PET-OMAD-S (machine-learned potential) gives wurtzite CdS a unit cell volume (Z = 2) of 99.02 Å³. PET-OMat-S (machine-learned potential) gives KAuS3 in C2/c, no. 15 a unit cell volume of 582.1 Å³ and a number of atoms in the cell of 20.